| crystal | space group | functional | remark | result |
|---|---|---|---|---|
| NaSn$_{2}$MoF$_{8}$ | P$\bar{1}$ | r2SCAN+U | - | cell volume (Z = 1) 198.4 Å³ |
| HHgCl$_{3}$ | P$\bar{1}$ | r2SCAN+D3(BJ) | - | conventional cell volume (10 atoms) 248.4 Å³ |
| K$_{5}$AuPSb | P6$_{3}$mc | LDA | - | volume of the unit cell 529.3 Å³; number of atoms in the cell 16 |
| FeNi$_{9}$ | P$\bar{6}$m2 | PET-OMat-S (machine-learned potential) | - | volume of the conventional unit cell 108.9 Å³; number of atoms in the cell 10 |
| LaRuSi$_{3}$ | I4mm | r²SCAN | - | unit-cell volume (Z = 2) 181.1 Å³; volume per atom 18.11 Å³ |
| Lu$_{5}$Ga$_{3}$O | I4/mcm | r²SCAN | - | unit-cell volume (36 atoms) 765.0 Å³ |
| ScGa$_{2}$AlO$_{6}$ | R3 | PBE | - | unit cell volume (hexagonal axes) 305.6 Å³; number of atoms in the cell 30 |
| LaRhAsF | P4/nmm | PBEsol | - | unit cell volume 138.2 Å³; number of atoms in the cell 8 |
| FeAu | Pm$\bar{3}$m | EAM (force field) | not the ground state | cell volume (Z = 1) 27.38 Å³ |
| CoNi$_{2}$Si$_{6}$ | Immm | PET-MAD-S 1.6 (machine-learned potential) | - | cell volume (Z = 2) 228.3 Å³ |
| Na$_{2}$HgO$_{2}$ | I4/mmm | LDA | - | volume of the unit cell 142.3 Å³; number of atoms in the cell 10 |
| BaCaV$_{2}$O$_{7}$ | Pnma | r2SCAN+U | - | unit cell volume 664.8 Å³; number of formula units Z 4 |